At the DFT (PBEsol) level, CaRuCdH6 in Cm shows a mean atomic volume of 9.2 A^3/atom.
At the perturbation theory (r2SCAN) level, LiHg2InTe4 in I-4 (temperature: 600, bands: hse06, carriers: holes, doping: 19) shows a high-frequency dielectric constant used as input to AMSET of 9.1.